Calculated properties

| Crystal | Space group | Theory | Result |
|---|---|---|---|
| VW | Cmmm | revPBE | cell volume (4 atoms) 60.13 Å³ |
| Cu2Y3 | Cmmm | DFT (PBEsol) | cell volume (10 atoms) 231.1 Å³ |
| rock-salt yttrium(III) nitride | Fm-3m | DFT (PBEsol) | cell volume 114.4 Å³; number of atoms in the cell 8 |
| Ti4IrAg | P4/mmm | HSE06 hybrid DFT | cell volume 97.57 Å³; number of formula units Z 1 |
| cubic germanium(II) sulfide | Fm-3m | r²SCAN+D4 | cell volume (Z = 4) 154.9 Å³ |
| tetragonal perovskite lead(II) titanate | - | r2SCAN meta-GGA | cell volume 65.39 Å³; number of formula units Z 1 |
| Ru2Ti2CN | Imm2 | DFT (PBEsol) | cell volume (Z = 2) 139.2 Å³ |
| InZr7 | Fm-3m | r2SCAN meta-GGA | cell volume 735.7 Å³; number of formula units Z 4 |